Calculations on CrRb3O4F (I4/mcm) with r²SCAN yield a theoretical E_g^dir of 3.39 eV.